Calculated properties

Within r²SCAN, Zr2ZnAl3 (space group P63/mmc, No. 194) is found to have a ħω_p of 2.83 eV, a Fermi velocity v_F (rms) of 3.17 ×10⁵ m/s, a ρλ of 22.3 ×10⁻¹⁶ Ω m², a smallest intraband plasma frequency of 2.53 eV, a Drude plasma energy (maximum over directions) of 3.34 eV and a resistivity × MFP along the best axis of 17.2 ×10⁻¹⁶ Ω m².
praseodymium monosilicide (PrSi) (space group Pnma, No. 62) was studied in r²SCAN, where its ħω_p equals 3.21 eV, its Fermi velocity v_F (rms) equals 3.88 ×10⁵ m/s, its ρλ equals 19.6 ×10⁻¹⁶ Ω m², its smallest intraband plasma frequency equals 2.49 eV, its Drude plasma energy (maximum over directions) equals 4.26 eV and its resistivity × MFP along the best axis equals 11.3 ×10⁻¹⁶ Ω m².
Hf2PtP (space group P21/m, No. 11) was studied in r²SCAN, where its ħω_p equals 3.14 eV, its Fermi velocity v_F (rms) equals 4.55 ×10⁵ m/s, its ρλ equals 24.4 ×10⁻¹⁶ Ω m², its smallest intraband plasma frequency equals 2.02 eV, its Drude plasma energy (maximum over directions) equals 4.54 eV and its resistivity × MFP along the best axis equals 12.5 ×10⁻¹⁶ Ω m².
Mg3PtIn (space group Pmmn) was studied in r²SCAN, where its ħω_p equals 6.32 eV, its Fermi velocity v_F (rms) equals 9.73 ×10⁵ m/s, its ρλ equals 12.5 ×10⁻¹⁶ Ω m², its smallest intraband plasma frequency equals 5.91 eV, its Drude plasma energy (maximum over directions) equals 6.55 eV and its resistivity × MFP along the best axis equals 11.7 ×10⁻¹⁶ Ω m².
Within r²SCAN, La3Ru8P8 (space group P4/mmm, No. 123) is found to have a ħω_p of 2.44 eV, a Fermi velocity v_F (rms) of 3.34 ×10⁵ m/s, a ρλ of 30.3 ×10⁻¹⁶ Ω m², a smallest intraband plasma frequency of 2.12 eV, a Drude plasma energy (maximum over directions) of 2.59 eV and a resistivity × MFP along the best axis of 27.8 ×10⁻¹⁶ Ω m².
Within r2SCAN+rVV10, Ag4SbSe4 (space group C2/m) is found to have a ħω_p of 2.78 eV, a Fermi velocity v_F (rms) of 4.61 ×10⁵ m/s, a ρλ of 31.2 ×10⁻¹⁶ Ω m², a smallest intraband plasma frequency of 1.57 eV, a Drude plasma energy (maximum over directions) of 3.72 eV and a resistivity × MFP along the best axis of 18.4 ×10⁻¹⁶ Ω m².
La2Co2Ga2N (space group C2/m, No. 12) was studied in r²SCAN, where its ħω_p equals 1.66 eV, its Fermi velocity v_F (rms) equals 2.53 ×10⁵ m/s, its ρλ equals 48.8 ×10⁻¹⁶ Ω m², its smallest intraband plasma frequency equals 0.97 eV, its Drude plasma energy (maximum over directions) equals 2.19 eV and its resistivity × MFP along the best axis equals 30.1 ×10⁻¹⁶ Ω m².
SrPdSb2 (space group Cmcm) was studied in r2SCAN+rVV10, where its ħω_p equals 4.45 eV, its Fermi velocity v_F (rms) equals 7.80 ×10⁵ m/s, its ρλ equals 20.4 ×10⁻¹⁶ Ω m², its smallest intraband plasma frequency equals 2.55 eV, its Drude plasma energy (maximum over directions) equals 5.73 eV and its resistivity × MFP along the best axis equals 13.6 ×10⁻¹⁶ Ω m².
Within r²SCAN, Tl3Pb4 (space group I4/mmm, No. 139) is found to have a ħω_p of 6.75 eV, a Fermi velocity v_F (rms) of 11.0 ×10⁵ m/s, a ρλ of 12.5 ×10⁻¹⁶ Ω m², a smallest intraband plasma frequency of 5.96 eV, a Drude plasma energy (maximum over directions) of 7.11 eV and a resistivity × MFP along the best axis of 11.1 ×10⁻¹⁶ Ω m².
Within r²SCAN, BaNi2Al9 (space group P6/mmm, No. 191) is found to have a ħω_p of 3.95 eV, a Fermi velocity v_F (rms) of 5.78 ×10⁵ m/s, a ρλ of 19.7 ×10⁻¹⁶ Ω m², a smallest intraband plasma frequency of 3.77 eV, a Drude plasma energy (maximum over directions) of 4.30 eV and a resistivity × MFP along the best axis of 16.8 ×10⁻¹⁶ Ω m².
Within r²SCAN, Ti3Ni2IrAl3 (space group P-62m, No. 189) is found to have a ħω_p of 2.21 eV, a Fermi velocity v_F (rms) of 2.70 ×10⁵ m/s, a ρλ of 28.3 ×10⁻¹⁶ Ω m², a smallest intraband plasma frequency of 1.28 eV, a Drude plasma energy (maximum over directions) of 3.38 eV and a resistivity × MFP along the best axis of 12.4 ×10⁻¹⁶ Ω m².
Within r²SCAN, Sr2PdSi3 (space group P6/mmm) is found to have a ħω_p of 2.95 eV, a Fermi velocity v_F (rms) of 4.79 ×10⁵ m/s, a ρλ of 29.8 ×10⁻¹⁶ Ω m², a smallest intraband plasma frequency of 2.91 eV, a Drude plasma energy (maximum over directions) of 3.03 eV and a resistivity × MFP along the best axis of 22.7 ×10⁻¹⁶ Ω m².
BiZnF6 (space group R-3, No. 148) was studied in r²SCAN, where its ħω_p equals 2.09 eV, its Fermi velocity v_F (rms) equals 3.08 ×10⁵ m/s, its ρλ equals 35.0 ×10⁻¹⁶ Ω m², its smallest intraband plasma frequency equals 1.95 eV, its Drude plasma energy (maximum over directions) equals 2.35 eV and its resistivity × MFP along the best axis equals 28.4 ×10⁻¹⁶ Ω m².
Within r²SCAN, Sc5Pt2Ga5 (space group C2/m, No. 12) is found to have a ħω_p of 2.56 eV, a Fermi velocity v_F (rms) of 3.13 ×10⁵ m/s, a ρλ of 25.3 ×10⁻¹⁶ Ω m², a smallest intraband plasma frequency of 2.21 eV, a Drude plasma energy (maximum over directions) of 3.07 eV and a resistivity × MFP along the best axis of 18.0 ×10⁻¹⁶ Ω m².
DyCr4Al8 (space group I4/mmm, No. 139) was studied in r²SCAN, where its ħω_p equals 2.17 eV, its Fermi velocity v_F (rms) equals 3.29 ×10⁵ m/s, its ρλ equals 35.9 ×10⁻¹⁶ Ω m², its smallest intraband plasma frequency equals 1.60 eV, its Drude plasma energy (maximum over directions) equals 2.40 eV and its resistivity × MFP along the best axis equals 29.9 ×10⁻¹⁶ Ω m².
Within r²SCAN, L21 GdCu2In is found to have a ħω_p of 4.16 eV, a Fermi velocity v_F (rms) of 5.97 ×10⁵ m/s and a ρλ of 18.0 ×10⁻¹⁶ Ω m².
TiCoGa5 (space group P4/mmm, No. 123) was studied in r²SCAN, where its ħω_p equals 4.81 eV, its Fermi velocity v_F (rms) equals 6.11 ×10⁵ m/s, its ρλ equals 13.5 ×10⁻¹⁶ Ω m², its smallest intraband plasma frequency equals 3.64 eV, its Drude plasma energy (maximum over directions) equals 5.30 eV and its resistivity × MFP along the best axis equals 11.4 ×10⁻¹⁶ Ω m².
Within r²SCAN, Ti6Al2O (space group P-3m1, No. 164) is found to have a ħω_p of 1.52 eV, a Fermi velocity v_F (rms) of 1.45 ×10⁵ m/s, a ρλ of 35.1 ×10⁻¹⁶ Ω m², a smallest intraband plasma frequency of 1.28 eV, a Drude plasma energy (maximum over directions) of 1.90 eV and a resistivity × MFP along the best axis of 26.9 ×10⁻¹⁶ Ω m².
Within r²SCAN, Nb10Sn7 (space group P-31m, No. 162) is found to have a ħω_p of 2.64 eV, a Fermi velocity v_F (rms) of 2.77 ×10⁵ m/s, a ρλ of 20.7 ×10⁻¹⁶ Ω m², a smallest intraband plasma frequency of 2.57 eV, a Drude plasma energy (maximum over directions) of 2.75 eV and a resistivity × MFP along the best axis of 19.1 ×10⁻¹⁶ Ω m².
BaAg6Sn6 (space group Immm, No. 71) was studied in r²SCAN, where its ħω_p equals 4.65 eV, its Fermi velocity v_F (rms) equals 7.42 ×10⁵ m/s, its ρλ equals 18.2 ×10⁻¹⁶ Ω m², its smallest intraband plasma frequency equals 4.45 eV, its Drude plasma energy (maximum over directions) equals 4.76 eV and its resistivity × MFP along the best axis equals 16.9 ×10⁻¹⁶ Ω m².
Within r²SCAN, Li2PdPb2 (space group Fddd, No. 70) is found to have a ħω_p of 5.14 eV, a Fermi velocity v_F (rms) of 7.71 ×10⁵ m/s, a ρλ of 14.8 ×10⁻¹⁶ Ω m², a smallest intraband plasma frequency of 4.63 eV, a Drude plasma energy (maximum over directions) of 5.38 eV and a resistivity × MFP along the best axis of 13.5 ×10⁻¹⁶ Ω m².
Y2AuGa (space group Amm2, No. 38) was studied in r²SCAN, where its ħω_p equals 3.51 eV, its Fermi velocity v_F (rms) equals 4.41 ×10⁵ m/s, its ρλ equals 18.5 ×10⁻¹⁶ Ω m², its smallest intraband plasma frequency equals 1.86 eV, its Drude plasma energy (maximum over directions) equals 5.29 eV and its resistivity × MFP along the best axis equals 8.81 ×10⁻¹⁶ Ω m².
Within r2SCAN+U, Sr2MnAlO6 (space group Fm-3m) is found to have a ħω_p of 2.38 eV, a Fermi velocity v_F (rms) of 3.27 ×10⁵ m/s, a ρλ of 29.1 ×10⁻¹⁶ Ω m² and a current spin polarisation P of -100 %.
La2Y2Au3 (space group I213, No. 199) was studied in r²SCAN, where its ħω_p equals 1.48 eV, its Fermi velocity v_F (rms) equals 1.55 ×10⁵ m/s and its ρλ equals 37.6 ×10⁻¹⁶ Ω m².